Simulation summary

At the r2SCAN+rVV10 level, Mg4CdSe5 (P3m1, trigonal) shows a unit cell volume of 530.4 Å³ and a number of atoms in the cell of 20.
According to DFT-r2SCAN, CsLiHfF6 (P-31c, trigonal) has a cell volume (Z = 2) of 333.0 Å³.
At the PW91 level, TiNbAl4 (Amm2, orthorhombic) shows a unit-cell volume (12 atoms) of 197.8 Å³.
According to r2SCAN+U, WMoF6 (P21/c) has a conventional cell volume of 227.7 Å³ and a number of formula units Z of 2.